{"compound": "Si3GeSn2", "space_group": "Imm2, no. 44", "method": "PET-OMAD-S (machine-learned potential)", "unit cell volume (Z = 2) [Å³]": 298.3, "volume per atom [Å³]": 24.86}